MgHg3O4 (Cmmm, no. 65)
functional: PET-OMat-S (machine-learned potential)
cell volume: 224.2 Å³
number of formula units Z: 2
volume per atom: 14.01 Å³

PbCu2O3 (Cmmm, no. 65)
functional: DFT-PBEsol
remark: doubtful: it relaxed to a cell whose proportions differ from the given one's by over 8%
cell volume: 161.9 Å³
number of formula units Z: 2
volume per atom: 13.49 Å³

IrCo5Ni (Cmmm, no. 65)
functional: MACE-MPA-0 (machine-learned potential)
unit cell volume: 322.6 Å³
number of atoms in the cell: 28
volume per atom: 11.52 Å³

TiPt2CoGe2 (P-6m2, no. 187)
functional: DFT-PBEsol
volume of the unit cell: 85.45 Å³
number of formula units Z: 1

copper(I) arsenide (Pm-3m, no. 221)
functional: r2SCAN-L
unit-cell volume: 94.91 Å³
number of formula units Z: 1

Al2Ga2SbAs3 (Pmm2, no. 25)
functional: DFT-r2SCAN
volume of the conventional unit cell: 194.6 Å³
number of formula units Z: 1
volume per atom: 24.33 Å³

sulvanite Cu3VS4 (P-43m, no. 215)
functional: r2SCAN+rVV10
unit cell volume: 152.0 Å³
number of atoms in the cell: 8

Mg4Pt3 (R-3m)
functional: DFT-r2SCAN
conventional cell volume (hexagonal axes): 365.1 Å³
number of formula units Z: 3